Task: estimate the r2SCAN result for lutetium monohydride (P-3m1, #164).
Answer: net moment 0.00 μB/formula unit

Task: estimate the r2SCAN result for Bi$_2$Sr (Cmcm, #63).
Answer: net moment per formula unit 0.00 μB

Q: What does LDA give for Co$_3$Fe$_5$ (Im-3m, #229)?
A: The magnetic moment per formula unit is 17.89 μB.

Task: estimate the r2SCAN result for manganese chromate (Cmmm, #65).
Answer: total magnetic moment 0.00 μB per formula unit

Q: What does r2SCAN give for Co$_3$Ni$_5$ (P2/m, #10)?
A: The total spin moment per formula unit is 9.16 μB.

Q: What does PBE give for tetragonal barium tetrafluorostannate?
A: The total spin moment is 0.00 μB per formula unit.

Task: estimate the r2SCAN result for Mg$_{39}$O$_{40}$Pb (P-1, #2).
Answer: total spin moment 0.00 μB/formula unit

Q: What does r2SCAN give for HfN$_2$V (P4/mmm, #123) (remark: doubtful; another spin order may be lower)?
A: The magnetic moment per formula unit is 2.03 μB.

Q: What does r2SCAN give for K2NaSb (P63/mmc)?
A: The total spin moment is 0.00 μB/formula unit.

Q: What does HSE06 give for F$_{23}$H$_6$Li$_6$O$_3$V$_3$Zn (P3, #143)?
A: The net magnetic moment per formula unit is 0.00 μB.

Q: What does r2SCAN give for O$_6$ScY$_3$ (P2$_1$/m, #11)?
A: The total spin moment per formula unit is 0.00 μB.

Q: What does r2SCAN+U+rVV10 give for Cl$_6$CoIrTl (C2, #5)?
A: The total spin moment is 0.00 μB/formula unit.

Q: What does r2SCAN+rVV10 give for Pt3O4 (Pm-3n)?
A: The net magnetic moment is 0.00 μB per formula unit.

Q: What does r2SCAN give for LaNbO$_6$Pt (P2$_1$/c, #14)?
A: The magnetic moment is 0.00 μB per formula unit.

Task: estimate the r2SCAN+rVV10 result for BiGaPb (I4mm, #107).
Answer: net magnetic moment 0.00 μB/formula unit

Task: estimate the r2SCAN result for Lu$_4$Mn$_3$O$_{12}$ (I4/mmm, #139) (remark: another spin order may be lower).
Answer: total spin moment per formula unit 9.01 μB